DFT results

ScPtGa intermetallic (space group P6̄2m) by BEEF-vdW → cell volume V 159.8 Å³, number of formula units Z 3
Li3Fe3GeAs2 (space group P-62m) by DFT-r2SCAN → unit-cell volume (Z = 1) 135.2 Å³